{"formula": "VPd₅", "sg": "Cmmm", "xc": "MEAM (force field)", "bulk modulus [GPa]": 213}